Within r²SCAN, α-SnSe is found to have a unit cell volume (8 atoms) of 226.5 Å³ and a volume per atom of 28.31 Å³.
trigonal Al<sub>4</sub>Ga<sub>2</sub>P<sub>5</sub>As (P3m1, trigonal) was studied in r2SCAN+D3(BJ), where its unit cell volume equals 246.9 Å³ and its number of atoms in the cell equals 12.